{"formula": "Sn2Nb2O7 pyrochlore", "xc": "r²SCAN+rVV10", "magnetization M [Bohr magnetons per atom]": 0.00}
{"formula": "C14H12F2MgO6", "sg": "P21/c, #14", "xc": "r²SCAN+rVV10", "me* [m0]": 8.20}
{"formula": "CuTe2Br", "sg": "P21/c, #14", "case": "p-type transport", "xc": "r²SCAN+SOC", "remark": "The undoped crystal's own electrons and holes change the coefficient by 10 μV/K or more up to 10¹⁸ per cm³ at 600 K and up to 10²⁰ at 900 K, and the second set's often at heavier doping and lower temperature too. Those values, of which some even have their sign reversed, hang on the gap, and on giving electrons and holes the same relaxation time. r2SCAN usually makes a gap too narrow. HSE06 gives these bands a gap of 1.25 eV", "Seebeck coefficient at 600 K and a carrier concentration of 1e+18 cm⁻³ [uV/K]": 461, "Seebeck coefficient at 600 K and a carrier concentration of 1e+19 cm⁻³ [uV/K]": 541, "Seebeck coefficient at 600 K and a carrier concentration of 1e+20 cm⁻³ [uV/K]": 347, "Seebeck coefficient at 600 K and a carrier concentration of 1e+21 cm⁻³ [uV/K]": 153}
{"formula": "La3Si3Sb", "sg": "C2/m", "xc": "r²SCAN", "V/N [Å^3/atom]": 27.6}
{"formula": "ZrSeSBr2", "sg": "P-1", "xc": "r²SCAN+rVV10", "ΔE_hull [meV/atom]": 11, "cohesive energy per atom [eV per atom]": 4.28, "theoretical density [g/cc]": 4.40}
{"formula": "H-LaBO3", "sg": "P21/m, #11", "observed": "LaBO3 (Pnma): static permittivity = 12.5 (ceramic, at microwave frequency)", "xc": "r²SCAN", "low-frequency dielectric constant": 14.0}
{"formula": "YB2C", "sg": "P42/mbc, #135", "xc": "r²SCAN", "E_form [eV per atom]": -0.61}
{"formula": "Sr2TaN3", "sg": "C2/c, #15", "case": "substitutional S impurity at the N site, site 8f at 0.17 0.34 0.37", "xc": "r²SCAN with HSE06 band edges", "donor level (+1/0) above Ev [eV]": 2.50, "donor ionization energy (+1/0) [eV]": 1.02, "acceptor ionization energy (0/−1) [eV]": 2.95, "acceptor level (0/−1) below Ec [eV]": 0.56, "double acceptor level (−1/−2) above Ev [eV]": 3.30}
{"formula": "BaYMn2O6", "sg": "P4/mmm, #123", "xc": "HSE06", "magnetization M [Bohr magnetons per atom]": 0.70}
{"formula": "non-crystalline Si28.7Ti4.7O66.7", "xc": "r²SCAN+rVV10", "remark": "a learned potential made the glass; the cells have voids", "high-frequency dielectric constant": 2.40, "εs": 4.59}
{"formula": "Cu4SnGeS6", "sg": "Cm", "case": "+2% biaxial strain in the (100) plane", "xc": "GGA-PBEsol", "first-shell S bond distance (max.) [angstrom]": 2.550, "strain along the (100) plane normal [%]": -1.438}
{"formula": "SrAlN", "sg": "P4/nmm, #129", "xc": "MACE-MPA-0 (machine-learned potential)", "V/N [Å^3/atom]": 18.8}